formula; space group; case; method; remark; work function [eV]
Fe3Co2B2; Cmmm; (101) surface plane; r2SCAN; -; 5.0
LiSiB6; Cmce; (010) surface plane, top layer Li, then Si; r2SCAN; -; 4.6
AgAsS; Pnma; (010) surface plane; r2SCAN+rVV10; -; 5.2
Ba5Ga5Sn; P-6m2; (10-10) surface, ending in Ga over Ba2Sn; r2SCAN; -; 2.8
Sc3Ru2NiSn3; P-62m; (10-10) surface plane, 12.8 Å film; PBEsol; -; 4.0
La2Pd4Zn5; Fmmm; (131) surface plane; RPBE; -; 3.4
Ti6Ga2O; Fm-3m; (111) surface plane, 4.6 Å film; HSE06; doubtful; 4.7
GaAl5; P-3m1; (10-10) surface, 9.9 Å film; r2SCAN; -; 4.2
GdPdSi3; I4mm; (100) surface plane; r2SCAN+rVV10; -; 4.1
Ta4ZnB; P4/mcc; (001) surface plane; PBEsol; -; 4.8
Sc3CF3; R-3; nanosheet, 2 layers; r2SCAN+D3(BJ)-ATM; -; 3.2
HfMnSb2; P-3m1; (01-11) surface plane, top layer a half layer of Mn, then Sb; r2SCAN; -; 4.6